Simulation summary

Task: estimate the DFT-r2SCAN result for tetragonal Co$_{4}$LaSn$_{6}$ in I-42m.
Answer: distance to the convex hull 63 meV/atom, E$_{coh}$ 4.00 eV per atom, N(E$_{F}$) 0.47 per eV per atom, Sommerfeld constant without mass enhancement 12.3 mJ/(mol K²), theoretical density 8.49 g/cc and formation enthalpy with spin-orbit coupling -0.141 eV per atom

Q: What does DFT-r2SCAN give for tetragonal AgF$_{8}$NaTl$_{2}$ in I-4m2?
A: The distance to the convex hull is 17 meV/atom, the E$_{coh}$ is 3.31 eV per atom, the N(E$_{F}$) is 0.13 per eV per atom, the Sommerfeld constant without mass enhancement is 3.7 mJ/(mol K²), the theoretical density is 7.11 g/cc and the formation enthalpy with spin-orbit coupling is -2.020 eV per atom.

Task: estimate the DFT-r2SCAN result for orthorhombic CaNiSn in Pnma.
Answer: distance to the convex hull 4 meV/atom, E$_{coh}$ 3.83 eV per atom, N(E$_{F}$) 0.54 per eV per atom, Sommerfeld constant without mass enhancement 3.84 mJ/(mol K²), theoretical density 5.79 g/cc and formation enthalpy with spin-orbit coupling -0.498 eV per atom

Task: estimate the PBEsol+DMFT result for Ti6Nb3FeCo2 in Cmmm.
Answer: electronic specific heat coefficient 42.90 mJ/(mol K²)

Q: What does PBEsol+DMFT give for Ir2CoNi in I-4m2?
A: The electronic specific heat coefficient is 14.436 mJ/(mol K²).

Q: What does DFT-r2SCAN give for Nb2VCo9 in P4/mmm?
A: The distance to the convex hull is 52 meV/atom, the E$_{coh}$ is 5.02 eV per atom, the N(E$_{F}$) is 0.56 per eV per atom, the Sommerfeld constant without mass enhancement is 16.0 mJ/(mol K²) and the theoretical density is 9.19 g/cc.

Task: estimate the DFT-r2SCAN result for monoclinic Al$_{12}$CuMg$_{16}$ in Cm.
Answer: distance to the convex hull 22 meV/atom, E$_{coh}$ 2.58 eV per atom, N(E$_{F}$) 0.30 per eV per atom, Sommerfeld constant without mass enhancement 20.3 mJ/(mol K²) and theoretical density 2.30 g/cc

Q: What does DFT-r2SCAN give for orthorhombic Mg$_{3}$O$_{4}$Zn in Pmmm?
A: The S$_{vib}$(50 K) is 2.4 J/(mol K), the S$_{vib}$(100 K) is 18.4 J/(mol K), the S$_{vib}$(200 K) is 72.0 J/(mol K), the S$_{vib}$(298 K) is 126.4 J/(mol K), the S$_{vib}$(600 K) is 246.4 J/(mol K) and the S$_{vib}$(1000 K) is 344.0 J/(mol K).